| formula | symmetry | theory | remark | bulk over shear modulus | longitudinal sound speed [km/s] | transverse sound speed [km/s] | mean sound speed [km/s] | Debye temperature [K] | minimum lattice thermal conductivity [W/(m K)] | observed |
|---|---|---|---|---|---|---|---|---|---|---|
| intermetallic Sc$_3$MgAl$_2$ | P4/mmm, No. 123 | DFT-r2SCAN | metallic, and in good metals electrons carry most of the heat | 1.66 | 6.59 | 3.81 | 4.22 | 460 | 1.1 | - |
| hexagonal Dy$_2$O$_3$ | - | DFT-r2SCAN | - | 2.89 | 5.00 | 2.43 | 2.74 | 342 | 0.97 | Dy2O3 (Mn2O3 type, Ia-3): longitudinal speed of sound 5.382 km/s (polycrystal, 298 K, resonance), transverse speed of sound 2.809 km/s (polycrystal, 298 K, resonance), Debye temperature 377.9 K (polycrystal, 298 K, from elastic constants) |
| intermetallic Ti$_6$AuSn | Pm$\bar{3}$, No. 200 | DFT-r2SCAN | metallic, and in good metals electrons carry most of the heat | 1.71 | 5.60 | 3.21 | 3.57 | 412 | 1.0 | - |
| Ba$_2$YInTe$_5$ (barium yttrium indium telluride) | Cmc2$_1$, No. 36 | r²SCAN+rVV10 | - | 1.80 | 3.17 | 1.79 | 1.99 | 179 | 0.34 | - |
| As$_4$BrKO$_6$ | P6/mmm, No. 191 | r²SCAN+rVV10 | - | 2.25 | 4.33 | 2.29 | 2.56 | 293 | 0.73 | - |
| alluaudite Fe$_2$MnNaO$_{12}$P$_3$ | - | r²SCAN+U | - | 2.07 | 6.97 | 3.78 | 4.22 | 555 | 1.6 | - |
| intermetallic Sr$_2$Au$_2$Al | C2/m, No. 12 | DFT-r2SCAN | metallic, and in good metals electrons carry most of the heat | 3.07 | 2.84 | 1.35 | 1.52 | 151 | 0.35 | - |
| Pd$_2$Te$_3$ (palladium telluride) | R$\bar{3}$m, No. 166 | r²SCAN+rVV10 | metallic, and in good metals electrons carry most of the heat | 2.34 | 3.52 | 1.83 | 2.05 | 213 | 0.49 | - |
| Sc2VGaC | P4/mmm, No. 123 | DFT-r2SCAN | metallic, and in good metals electrons carry most of the heat | 1.30 | 7.24 | 4.46 | 4.92 | 579 | 1.4 | - |
| B$_2$CaLaPd$_2$Pt$_6$ | P6/mmm, No. 191 | DFT-r2SCAN | metallic, and in good metals electrons carry most of the heat | 2.50 | 4.48 | 2.29 | 2.56 | 301 | 0.78 | - |
| As$_2$La$_4$Sb | Cmcm, No. 63 | r²SCAN+rVV10 | - | 2.20 | 3.89 | 2.07 | 2.31 | 216 | 0.44 | - |
| SbSe$_2$Tl | P2$_1$/m, No. 11 | r²SCAN+rVV10 | - | 2.16 | 2.69 | 1.44 | 1.61 | 158 | 0.34 | - |
| Nb$_2$VSb (niobium vanadium antimonide) | Ama2, No. 40 | DFT-r2SCAN | metallic, and in good metals electrons carry most of the heat | 1.98 | 5.72 | 3.14 | 3.50 | 403 | 1.0 | - |
| intermetallic Sr$_3$Au$_4$ | Immm, No. 71 | DFT-r2SCAN | metallic, and in good metals electrons carry most of the heat | 2.55 | 2.87 | 1.46 | 1.63 | 160 | 0.35 | - |
| Ti2FeCoIr2Al2 | P-4m2 | DFT-r2SCAN | metallic, and in good metals electrons carry most of the heat | 1.73 | 6.20 | 3.54 | 3.93 | 495 | 1.3 | - |
| Ba2TmInSe5 | Cmc21 | r²SCAN+rVV10 | - | 1.74 | 3.48 | 1.99 | 2.21 | 213 | 0.44 | - |
| Cu$_4$CrS$_4$ (copper chromium sulfide) | I$\bar{4}$2m, No. 121 | DFT-r2SCAN | - | 2.53 | 5.12 | 2.60 | 2.92 | 339 | 0.87 | - |
| Ba2TaNbO6 | Fm-3m | DFT-r2SCAN | metallic, and in good metals electrons carry most of the heat | 1.97 | 6.09 | 3.35 | 3.74 | 464 | 1.2 | - |
| Ti$_5$Ga$_3$S (titanium gallium sulfide) | P6$_3$/mcm, No. 193 | DFT-r2SCAN | metallic, and in good metals electrons carry most of the heat | 1.39 | 6.72 | 4.07 | 4.50 | 534 | 1.3 | - |
| intermetallic Mg$_2$NiRh | P4/mmm, No. 123 | DFT-r2SCAN | metallic, and in good metals electrons carry most of the heat | 1.84 | 5.67 | 3.18 | 3.54 | 435 | 1.1 | - |
| Pt$_3$Si (platinum silicide) | P2$_1$/m, No. 11 | DFT-r2SCAN | metallic, and in good metals electrons carry most of the heat | 4.22 | 4.05 | 1.72 | 1.94 | 235 | 0.68 | - |
| intermetallic VAuAl | P4/nmm, No. 129 | DFT-r2SCAN | metallic, and in good metals electrons carry most of the heat | 2.27 | 4.38 | 2.31 | 2.58 | 309 | 0.81 | - |
| ScIrTe | F-43m | DFT-r2SCAN | - | 2.16 | 4.71 | 2.52 | 2.81 | 304 | 0.72 | - |
| C$_{16}$H$_{20}$MnN$_6$O$_8$ | P$\bar{1}$, No. 2 | r²SCAN+rVV10 | - | 2.04 | 4.73 | 2.58 | 2.88 | 419 | 1.3 | - |
| intermetallic Zn$_2$Ga$_4$Al$_5$ | P$\bar{1}$, No. 2 | DFT-r2SCAN | metallic, and in good metals electrons carry most of the heat | 3.95 | 4.38 | 1.90 | 2.15 | 250 | 0.70 | - |
| Sr$_2$Ni$_3$RhGe$_4$ (strontium nickel rhodium germanide) | P$\bar{4}$m2, No. 115 | DFT-r2SCAN | metallic, and in good metals electrons carry most of the heat | 2.00 | 4.78 | 2.62 | 2.92 | 334 | 0.83 | - |
| C$_{10}$H$_8$N$_2$S | P$\bar{1}$, No. 2 | r²SCAN+rVV10 | - | 1.86 | 3.82 | 2.14 | 2.38 | 329 | 0.97 | - |
| O$_3$Te | C2/m, No. 12 | r²SCAN+rVV10 | - | 1.98 | 4.35 | 2.39 | 2.66 | 333 | 0.89 | - |
| V$_3$Ru$_4$Si (vanadium ruthenium silicide) | R$\bar{3}$m, No. 166 | DFT-r2SCAN | metallic, and in good metals electrons carry most of the heat | 2.17 | 6.80 | 3.63 | 4.06 | 513 | 1.4 | - |
| Sc12Ni6Pt | Im-3 | DFT-r2SCAN | metallic, and in good metals electrons carry most of the heat | 3.87 | 4.81 | 2.11 | 2.38 | 268 | 0.72 | - |
| InSb$_2$Te | P4/mmm, No. 123 | r²SCAN+rVV10 | metallic, and in good metals electrons carry most of the heat | 2.24 | 3.63 | 1.92 | 2.14 | 207 | 0.44 | - |
| La4CuTe3 | Cmmm | r²SCAN+rVV10 | metallic, and in good metals electrons carry most of the heat | 2.24 | 3.77 | 2.00 | 2.23 | 208 | 0.42 | - |